DFT results

With r2SCAN, we obtain for Mn5NaO8 (Cm, No. 8) a magnetic moment per formula unit of 4.00 μB. With rVV10, we obtain for rock-salt CrN (remark: in its own antiferromagnetic order) a total spin moment per formula unit of 0.00 μB.